First-principles data

Q: What does HSE give for antiperovskite FeCo₃N (+1.2% strain applied along the [110] axis)?
A: The net magnetic moment μ is 1.60 μ_B/atom.

Task: estimate the r2SCAN with HSE06 band edges result for a Ca interstitial (Caᵢ) in CaCu₂O₄ in I4₁/a (Δμ from equilibrium with the host's decomposition products).
Answer: defect formation energy of the 0 charge state for E_F at the valence band edge 5.02 eV

Q: What does r2SCAN+rVV10 give for ordered CdSn₀.₅Si₀.₅As₂ in I-4?
A: The electric field gradient V_zz at Sn is -0.66 ×10²¹ V/m², the tin electric field gradient (EFG) asymmetry parameter is 0.00, the electric field gradient V_zz at Si is 0.165 ×10²¹ V/m², the silicon electric field gradient (EFG) asymmetry parameter is 0.00, the electric field gradient V_zz at As is -13.8 ×10²¹ V/m² and the arsenic electric field gradient (EFG) asymmetry parameter is 0.83.

Task: estimate the r²SCAN result for Zn₃SeTe₂ in Imm2.
Answer: lowest zone-centre optic mode frequency (negative when imaginary) 57.12 cm-1, lattice thermal conductivity at room temperature, averaged over x, y and z 11.60 W/mK and directionally averaged lattice thermal conductivity at room temperature without isotope scattering 12.09 W/mK

Task: estimate the LDA result for KSnP in P63mc.
Answer: volume per atom 27.5 Å3/atom

Q: What does MACE-MPA-0 (machine-learned potential) give for CrGa in P2₁?
A: The formation energy is 0.06 eV atom⁻¹.

Task: estimate the r²SCAN result for Mn₆C₂N in P-31m.
Answer: shortest Mn–C bond length 1.97 Å and shortest Mn–N bond length 1.98 Å

Task: estimate the GGA-PBEsol result for VGeO4 in I-4 (-1% uniaxial strain along [001]).
Answer: net magnetic moment μ 0.17 μ_B/atom

Q: What does r²SCAN give for ZrRuAl in Cmcm?
A: The single-crystal elastic constant C44 is 69.3 GPa, the single-crystal elastic constant C55 is 113 GPa and the single-crystal elastic constant C66 is 42.5 GPa.

Task: estimate the r²SCAN result for ZB GaAs.
Answer: proportion of the positive part of the thermal expansion coefficient α at room temperature cancelled by phonons with Grüneisen parameter γ < 0, from the r2SCAN functional 8 % and mean linear thermal expansion coefficient at room temperature within the full quasi-harmonic approximation (r2SCAN) 6.6 ppm/°C
Experiment gives it a linear thermal expansion coefficient of 5.8 10⁻⁶/K (undoped).

Q: What does r2SCAN+rVV10 give for a B2 ErMg(111)/hexagonal AcBr₃(10-10) stack (remark: this method failed a lab check: work of separation)?
A: The work of separation is 0.54 J m⁻².

Q: What does r2SCAN+rVV10 give for ordered Sr₀.₅Ca₀.₅As in P-62m?
A: The As 4s electron count per atom (filled states) is 1.7, the occupied As 4s band centre relative to the VBM is -10.27 eV, the As 4p electron count per atom (filled states) is 4.5 and the occupied As 4p band centre relative to the VBM is -2.16 eV.